DFT results

| formula | space group | theory | result | lab value |
|---|---|---|---|---|
| ferroelectric LiNbO$_{3}$ | #161 | r2SCAN | directionally averaged linear thermal expansion coefficient α$_{L}$ at 100 K 4.7 10⁻⁶/K; directionally averaged linear thermal expansion coefficient α$_{L}$ at 200 K 10.8 10⁻⁶/K; directionally averaged linear thermal expansion coefficient α$_{L}$ at 300 K 13.4 10⁻⁶/K; directionally averaged linear thermal expansion coefficient α$_{L}$ at 400 K 14.5 10⁻⁶/K; directionally averaged linear thermal expansion coefficient α$_{L}$ at 500 K 15.1 10⁻⁶/K; directionally averaged linear thermal expansion coefficient α$_{L}$ at 700 K 15.7 10⁻⁶/K | linear thermal expansion coefficient = 10 10⁻⁶/K (273 to 673 K, mean linear coefficient) |
| β-Si$_{3}$N$_{4}$ | - | r2SCAN | directionally averaged linear thermal expansion coefficient α$_{L}$ at 200 K 0.3 10⁻⁶/K; directionally averaged linear thermal expansion coefficient α$_{L}$ at 300 K 1.1 10⁻⁶/K; directionally averaged linear thermal expansion coefficient α$_{L}$ at 400 K 1.8 10⁻⁶/K; directionally averaged linear thermal expansion coefficient α$_{L}$ at 500 K 2.3 10⁻⁶/K; directionally averaged linear thermal expansion coefficient α$_{L}$ at 700 K 2.9 10⁻⁶/K; directionally averaged linear thermal expansion coefficient α$_{L}$ at 1000 K 3.3 10⁻⁶/K | linear thermal expansion coefficient = 3 10⁻⁶/K (β, 298 to 1273 K) |
| SrNi$_{2}$P$_{2}$ | #139 | r2SCAN | directionally averaged linear thermal expansion coefficient α$_{L}$ at 100 K 9.0 10⁻⁶/K; directionally averaged linear thermal expansion coefficient α$_{L}$ at 200 K 12.2 10⁻⁶/K; directionally averaged linear thermal expansion coefficient α$_{L}$ at 300 K 13.2 10⁻⁶/K; directionally averaged linear thermal expansion coefficient α$_{L}$ at 400 K 13.6 10⁻⁶/K; directionally averaged linear thermal expansion coefficient α$_{L}$ at 500 K 13.8 10⁻⁶/K; directionally averaged linear thermal expansion coefficient α$_{L}$ at 700 K 13.9 10⁻⁶/K | - |
| WRu$_{3}$ | #187 | r2SCAN | directionally averaged linear thermal expansion coefficient α$_{L}$ at 1000 K 7.5 10⁻⁶/K; directionally averaged linear thermal expansion coefficient α$_{L}$ at 1300 K 7.6 10⁻⁶/K | - |
| CoRu7 | P-6m2 | r2SCAN | directionally averaged linear thermal expansion coefficient α$_{L}$ at 100 K 4.2 10⁻⁶/K; directionally averaged linear thermal expansion coefficient α$_{L}$ at 200 K 6.5 10⁻⁶/K; directionally averaged linear thermal expansion coefficient α$_{L}$ at 300 K 7.2 10⁻⁶/K; directionally averaged linear thermal expansion coefficient α$_{L}$ at 400 K 7.5 10⁻⁶/K; directionally averaged linear thermal expansion coefficient α$_{L}$ at 500 K 7.6 10⁻⁶/K; directionally averaged linear thermal expansion coefficient α$_{L}$ at 700 K 7.8 10⁻⁶/K | - |
| BaTeS3 | Pnma | r2SCAN+rVV10 | directionally averaged linear thermal expansion coefficient α$_{L}$ at 100 K 17.2 10⁻⁶/K; directionally averaged linear thermal expansion coefficient α$_{L}$ at 200 K 19.7 10⁻⁶/K; directionally averaged linear thermal expansion coefficient α$_{L}$ at 300 K 20.0 10⁻⁶/K; directionally averaged linear thermal expansion coefficient α$_{L}$ at 400 K 20.0 10⁻⁶/K; directionally averaged linear thermal expansion coefficient α$_{L}$ at 500 K 21.0 10⁻⁶/K | - |
| Hf$_{6}$Al$_{6}$N | #227 | r2SCAN | directionally averaged linear thermal expansion coefficient α$_{L}$ at 1000 K 8.6 10⁻⁶/K; directionally averaged linear thermal expansion coefficient α$_{L}$ at 1300 K 8.6 10⁻⁶/K | - |
| ordered Cd$_{0.75}$Zn$_{0.25}$Te | #215 | r2SCAN+rVV10 | directionally averaged linear thermal expansion coefficient α$_{L}$ at 100 K 3.5 10⁻⁶/K; directionally averaged linear thermal expansion coefficient α$_{L}$ at 200 K 5.5 10⁻⁶/K; directionally averaged linear thermal expansion coefficient α$_{L}$ at 300 K 6.0 10⁻⁶/K; directionally averaged linear thermal expansion coefficient α$_{L}$ at 400 K 6.2 10⁻⁶/K; directionally averaged linear thermal expansion coefficient α$_{L}$ at 500 K 6.2 10⁻⁶/K; directionally averaged linear thermal expansion coefficient α$_{L}$ at 700 K 6.3 10⁻⁶/K | - |
| Y3TaO7 | C2221 | r2SCAN | directionally averaged linear thermal expansion coefficient α$_{L}$ at 1300 K 5.7 10⁻⁶/K | - |
| V$_{3}$S$_{4}$ | #12 | r2SCAN | directionally averaged linear thermal expansion coefficient α$_{L}$ at 1000 K 12.1 10⁻⁶/K; directionally averaged linear thermal expansion coefficient α$_{L}$ at 1300 K 12.2 10⁻⁶/K | - |
| zinc-blende CdSe | - | r2SCAN+rVV10 | directionally averaged linear thermal expansion coefficient α$_{L}$ at 100 K 0.0 10⁻⁶/K; directionally averaged linear thermal expansion coefficient α$_{L}$ at 200 K 2.3 10⁻⁶/K; directionally averaged linear thermal expansion coefficient α$_{L}$ at 300 K 2.9 10⁻⁶/K; directionally averaged linear thermal expansion coefficient α$_{L}$ at 400 K 3.1 10⁻⁶/K; directionally averaged linear thermal expansion coefficient α$_{L}$ at 500 K 3.2 10⁻⁶/K; directionally averaged linear thermal expansion coefficient α$_{L}$ at 700 K 3.3 10⁻⁶/K | CdSe (P63mc): linear thermal expansion coefficient = 3.8 10⁻⁶/K (300 K) |
| Fe15Ir | Pm-3m | r2SCAN | directionally averaged linear thermal expansion coefficient α$_{L}$ at 1000 K 12.6 10⁻⁶/K; directionally averaged linear thermal expansion coefficient α$_{L}$ at 1300 K 12.9 10⁻⁶/K | - |
| CrFeP | Pnma | r2SCAN | directionally averaged linear thermal expansion coefficient α$_{L}$ at 1000 K 10.5 10⁻⁶/K; directionally averaged linear thermal expansion coefficient α$_{L}$ at 1300 K 10.6 10⁻⁶/K | - |
| Rh$_{2}$Al$_{5}$ | #194 | r2SCAN | directionally averaged linear thermal expansion coefficient α$_{L}$ at 100 K 4.3 10⁻⁶/K; directionally averaged linear thermal expansion coefficient α$_{L}$ at 200 K 7.5 10⁻⁶/K; directionally averaged linear thermal expansion coefficient α$_{L}$ at 300 K 8.6 10⁻⁶/K; directionally averaged linear thermal expansion coefficient α$_{L}$ at 400 K 9.0 10⁻⁶/K; directionally averaged linear thermal expansion coefficient α$_{L}$ at 500 K 9.3 10⁻⁶/K; directionally averaged linear thermal expansion coefficient α$_{L}$ at 700 K 9.5 10⁻⁶/K | - |
| ordered WSe$_{0.5}$S$_{1.5}$ | #187 | r2SCAN+rVV10 | directionally averaged linear thermal expansion coefficient α$_{L}$ at 100 K 4.4 10⁻⁶/K; directionally averaged linear thermal expansion coefficient α$_{L}$ at 200 K 6.3 10⁻⁶/K; directionally averaged linear thermal expansion coefficient α$_{L}$ at 300 K 7.1 10⁻⁶/K; directionally averaged linear thermal expansion coefficient α$_{L}$ at 400 K 7.4 10⁻⁶/K; directionally averaged linear thermal expansion coefficient α$_{L}$ at 500 K 7.5 10⁻⁶/K; directionally averaged linear thermal expansion coefficient α$_{L}$ at 700 K 7.7 10⁻⁶/K | - |
| zinc-blende ZnS | #216 | r2SCAN | directionally averaged linear thermal expansion coefficient α$_{L}$ at 100 K 2.3 10⁻⁶/K; directionally averaged linear thermal expansion coefficient α$_{L}$ at 200 K 5.9 10⁻⁶/K; directionally averaged linear thermal expansion coefficient α$_{L}$ at 300 K 7.1 10⁻⁶/K; directionally averaged linear thermal expansion coefficient α$_{L}$ at 400 K 7.6 10⁻⁶/K; directionally averaged linear thermal expansion coefficient α$_{L}$ at 500 K 7.9 10⁻⁶/K; directionally averaged linear thermal expansion coefficient α$_{L}$ at 700 K 8.1 10⁻⁶/K | linear thermal expansion coefficient = 6.6 10⁻⁶/K (zinc blende, 298 K) |
| ordered In$_{0.75}$Al$_{0.25}$Sb | #215 | r2SCAN+rVV10 | directionally averaged linear thermal expansion coefficient α$_{L}$ at 1000 K 5.6 10⁻⁶/K; directionally averaged linear thermal expansion coefficient α$_{L}$ at 1300 K 5.6 10⁻⁶/K | - |
| Sr$_{3}$CaIrO$_{6}$ | #167 | r2SCAN | directionally averaged linear thermal expansion coefficient α$_{L}$ at 1000 K 13.2 10⁻⁶/K; directionally averaged linear thermal expansion coefficient α$_{L}$ at 1300 K 13.2 10⁻⁶/K | - |
| double perovskite Ba$_{2}$NiWO$_{6}$ | - | r2SCAN+U | directionally averaged linear thermal expansion coefficient α$_{L}$ at 1000 K 11.9 10⁻⁶/K; directionally averaged linear thermal expansion coefficient α$_{L}$ at 1300 K 12.0 10⁻⁶/K | - |
| Zr$_{8}$C$_{4}$O | #115 | r2SCAN | directionally averaged linear thermal expansion coefficient α$_{L}$ at 1000 K 7.5 10⁻⁶/K; directionally averaged linear thermal expansion coefficient α$_{L}$ at 1300 K 7.6 10⁻⁶/K | - |
| LaCrOS2 | Pnma | r2SCAN | directionally averaged linear thermal expansion coefficient α$_{L}$ at 1000 K 10.9 10⁻⁶/K; directionally averaged linear thermal expansion coefficient α$_{L}$ at 1300 K 11.0 10⁻⁶/K | - |
| YPtP | #187 | r2SCAN | directionally averaged linear thermal expansion coefficient α$_{L}$ at 1000 K 9.8 10⁻⁶/K; directionally averaged linear thermal expansion coefficient α$_{L}$ at 1300 K 9.9 10⁻⁶/K | - |